Formula & Space group & System & Functional & Remark & Result \\
\hline
Ca2Pt2Cu & C2/c & - & DFT-r2SCAN & - & calculated band gap with spin-orbit coupling 0.00 eV \\
BaCaZnIn & F4̄3m & - & DFT-r2SCAN & - & unscreened plasma energy of free electrons 4.28 eV; lowest plasmon 3.59 eV; width of clear window above plasmon 0.00 eV; plasmonic quality −ε1/ε2 at 633 nm 0.36; sunlight absorbed by an opaque piece 38 %; daylight through a 10 nm film 30 % \\
Mn₅Co & Cmmm & - & DFT-r2SCAN & - & shear modulus 63 GPa; Young's modulus 155 GPa \\
Mg₆Ga₅Sn & Immm & - & DFT-r2SCAN & - & shear modulus 23.3 GPa; Young's modulus 61.0 GPa; Poisson ratio 0.31; density 4.41 g/cm³; hydrostatic bulk modulus 53.0 GPa; universal anisotropy index 0.18 \\
CeCoSiH & P4/nmm & - & DFT-HSE06 & - & calculated band gap 0.00 eV \\
tungsten dioxydiiodide (WO₂I₂) & P4/mmm & - & r2SCAN+rVV10 & - & plasma frequency 1.42 eV; rms Fermi velocity 3.37 ×10⁵ m/s; resistivity times mean free path 97.6 ×10⁻¹⁶ Ω m²; lowest plasma frequency 0.49 eV; highest plasma frequency 1.70 eV; resistivity times mean free path along best axis 71.6 ×10⁻¹⁶ Ω m² \\
C28H20CoN8O12 & C2 & - & r2SCAN+rVV10 & - & electron density of states mass 9.7 m_e; effective density of conduction states at 300 K 7.6e+20 per cm³; distance to the next conduction band of its spin 0.00 eV; distance to the conduction bottom of the other spin 0.01 eV; hole density of states mass 13 m_e; effective density of valence states at 300 K 1.2e+21 per cm³ \\
ScSbSe & I4/mmm & lattice fixed to that of ScAsSe & DFT-PBEsol & doubtful: the k-mesh, or the interpolation on it, may be too coarse & density of states within about 0.2 eV of the Fermi level 0.090 states/eV per atom \\
BaCu₂Zn₂ & C2/c & - & DFT-r2SCAN & - & states at the Fermi level 0.49 per eV per atom \\
germanium monoxide (GeO) & Imm2 & at 4 GPa & DFT (LDA) & - & lowest optical phonon at the zone centre (negative if imaginary) 129.1 cm⁻¹ \\
LaBi₂O₄I & P4/mmm & - & DFT-r2SCAN & - & electrons per atom (filled shells, La 5d) 1.1; band centre from the valence band top (filled shells, La 5d) -2.90 eV; electrons per atom (filled shells, La 4f) 0.2; band centre from the valence band top (filled shells, La 4f) -1.70 eV; electrons per atom (filled shells, Bi 6s) 1.7; band centre from the valence band top (filled shells, Bi 6s) -8.65 eV \\
Sc₄SbS₂ & Cmcm & (131)-oriented surface & DFT-r2SCAN & - & surface energy 0.98 J/m² \\
TiMoTe₃F & P3m1 & - & DFT-HSE06 & - & electronic permittivity 16.7; refractive index 4.09; birefringence 2.248; reflectance below the gap 0.369; electronic polarisability 27.0 Å³ per formula unit \\
Li₈CuN₃ & C2/m & - & DFT-r2SCAN & - & hole mass (along b) 1.3 m_e; hole mass (at 16° from a) 2.3 m_e; hole mass (at 16° from the normal to the ab plane) 3.3 m_e \\
amorphous 60In₂O₃·20.8ZnO·19.2GeO₂ & - & - & r2SCAN+rVV10 & a learned potential made the glass & harmonic heat capacity (500 K) 0.444 J/(g K); harmonic heat capacity (600 K) 0.456 J/(g K) \\
TaNbWMo3 & Pm & - & WC & doubtful: it includes the strain energy of another functional's geometry & formation energy -0.14 eV per atom \\
Sr2Ga2Al2TeS7 & Cm & -2.4% uniaxial strain along [100] & DFT-r2SCAN & - & mean transverse strain 0.513 % \\
RbFe(SO₄)₂ & P3̄ & - & r2SCAN+U & - & bulk over shear modulus 1.16; longitudinal sound speed 4.31 km/s; transverse sound speed 2.73 km/s; mean sound speed 3.01 km/s; Debye temperature 369 K; minimum lattice thermal conductivity 0.93 W/(m K) \\
AgSn₂Sb₃ & Cc & substitutional indium on the tin site (site 2 of 2), 1/12 substitution & TM & - & density of states within about 0.4 eV of the Fermi level 0.211 states/eV per atom \\
LaPdAgIn & R3m & - & DFT-r2SCAN & - & states at the Fermi level per eV per atom of its element (La 5d) 1.38; states at the Fermi level per eV per atom of its element (La 4f) 0.12; states at the Fermi level per eV per atom of its element (Pd 4d) 0.41; states at the Fermi level per eV per atom of its element (Ag 4d) 0.092; states at the Fermi level per eV per atom of its element (In 5s) 0.031; states at the Fermi level per eV per atom of its element (In 5p) 1.37 \\
CmCuZnAs2 & P3m1 & - & DFT-r2SCAN & - & formation energy -0.75 eV per atom \\
Na₃TlO₂ & Pnma & positive charge carriers (holes) & r2SCAN with spin–orbit coupling & - & Seebeck coefficient at 300 K (doping 1e+18 per cm³) 690 μV/K; Seebeck coefficient at 300 K (doping 1e+19 per cm³) 492 μV/K; Seebeck coefficient at 300 K (doping 1e+20 per cm³) 293 μV/K; Seebeck coefficient at 300 K (doping 1e+21 per cm³) 98 μV/K \\
MoCoSi & P4/nmm & - & revTPSS & doubtful: it includes the strain energy of another functional's geometry & formation energy -0.49 eV per atom \\
hafnium diantimonide (HfSb₂) & I4/mcm & - & DFT-r2SCAN & - & lowest optical phonon at the zone centre (negative if imaginary) 55.35 cm⁻¹ \\